DFT results

| Formula | Space group | Functional | Partial DOS of La 5d states at EF per eV and La atom | Partial DOS of La 4f states at EF per eV and La atom | Partial DOS of Ag 4d states at EF per eV and Ag atom |
|---|---|---|---|---|---|
| Ag3 La2 Mg5 | Cmc21 | r2SCAN meta-GGA | 1.69 | 0.13 | 0.044 |